{"formula": "ordered GaAs0.75P0.25", "sg": "P-43m, No. 215", "xc": "PET-OMAD-S (machine-learned potential)", "unit cell volume [Å³]": 176.2, "number of atoms in the cell": 8}
{"formula": "Mg2Al2CdS6", "sg": "C2/m, No. 12", "xc": "PET-OMat-S (machine-learned potential)", "unit cell volume [Å³]": 415.6, "number of formula units Z": 2, "volume per atom [Å³]": 18.89}
{"formula": "ZnAl3", "sg": "Cmmm", "xc": "r²SCAN", "unit cell volume [Å³]": 125.1, "number of formula units Z": 2}
{"formula": "orthorhombic Ta3N5", "xc": "PBEsol", "cell volume [Å³]": 405.4, "number of atoms in the cell": 32}